First-principles data

4H-SiC, O interstitial defect paired with interstitial C; HSE06; double acceptor level (-/2-) above Ev: 2.93 eV; double acceptor level (-/2-) below Ec: 0.21 eV
Y4GeTe4 [#12], Mg on the Y site, 4i, frac. coords. 0.41 0 0.09, growth conditions minimizing the defect's E_form; r²SCAN+rVV10 with HSE06 band edges (remark: further charges may be stable); defect formation energy at the valence band maximum (q = -1): 1.14 eV